{"compound": "SnAg2MgTe4", "space_group": "I-42m", "method": "r²SCAN", "ΔHf [eV/atom]": -0.38}